Computed values

trigonal Ga<sub>2</sub>MgPd<sub>2</sub>Sc (No. 164), (10-11) face, terminated by a half layer of Sc over Ga by r²SCAN -> work function φ 3.8 eV
tetragonal MnTa<sub>4</sub> (No. 87) by PET-OMat-S (machine-learned potential) (remark: without LO-TO splitting) -> maximum zone-center phonon frequency (no LO-TO splitting) 212 1/cm
CaPtIn2 (Cmcm) by r²SCAN -> electron–phonon coupling constant λ 0.31, Σλ_ν/λ for the three lowest phonon branches (ν = 1–3) 27 %, T<sub>c</sub> 0.00 K, T<sub>c</sub> (anisotropic) 0.00 K, electronic specific heat coefficient γ including electron-phonon enhancement 4.9 mJ/(K² mol of formula units), N_↑(E<sub>F</sub>) + N_↓(E<sub>F</sub>) 0.39 per eV per atom
monoclinic C<sub>6</sub>H<sub>14</sub>Mn<sub>2</sub>N<sub>2</sub>O<sub>10</sub>P<sub>2</sub> (No. 14) by r2SCAN+rVV10 -> m<sub>e</sub>* 11.00 mₑ
tetragonal BaGe<sub>2</sub>Ir<sub>2</sub>La (No. 99) by PET-OMAD-S (machine-learned potential) -> lowest q = 0 optical phonon frequency ν<sub>opt</sub> (minus sign if imaginary) 83.84 1/cm
rhombohedral Cu<sub>8</sub>LaMg<sub>3</sub> (No. 160) by r²SCAN -> La 5d contribution to N(E<sub>F</sub>) in states per eV per La atom 1.72, La 4f contribution to N(E<sub>F</sub>) in states per eV per La atom 0.13, Cu 3d contribution to N(E<sub>F</sub>) in states per eV per Cu atom 0.16
tetragonal Ga<sub>2</sub>MnTi<sub>2</sub> (No. 127) by r²SCAN -> average interband ε₂ between 800 and 2500 nm 29
rhombohedral Ca<sub>2</sub>O<sub>6</sub>TaTl (No. 146) by HSE -> calculated minimum direct band gap 4.18 eV, calculated band gap with SOC 3.93 eV, calculated E<sub>g</sub>^dir (with SOC) 4.18 eV